| Crystal | Symmetry | Case | Functional | γ_surf [J m-2] |
|---|---|---|---|---|
| BaSb2O(BO3)2 | P63/m | (0001) surface | r²SCAN+rVV10 | 0.20 |
| AlCaCsTe3 | Cmcm | (010) surface | r²SCAN+rVV10 | 0.27 |
| defect chalcopyrite cadmium indium telluride | I-4 | (102) surface | r²SCAN+rVV10 | 0.49 |
| thorium pyrophosphate | P212121 | (001) surface | r2SCAN | 0.78 |